Simulation summary

* orthorhombic Al5Co6Ta [Cmmm]: r2SCAN 44 component of the elastic stiffness tensor in Voigt notation 135 GPa, 55 component of the elastic stiffness tensor in Voigt notation 140 GPa, 66 component of the elastic stiffness tensor in Voigt notation 80.1 GPa
* KTaS5 [P21/c], K vacancy, site 4e at 0.35 0.64 0.93, in the growth that favours it most: r2SCAN with HSE06 band edges (remark: further charges may be stable) defect formation energy of the +1 charge state for EF at the valence band edge 0.35 eV, defect formation energy of the -1 charge state for EF at the valence band edge 1.41 eV
* monoclinic GaLiNa2F6 [P21/c]: r2SCAN CBM effective mass 0.64 m₀
* Ag3AuTe2 [R32]: PET-OMat-S (machine-learned potential) lowest q = 0 optical phonon frequency ν_opt (minus sign if imaginary) 24.27 1/cm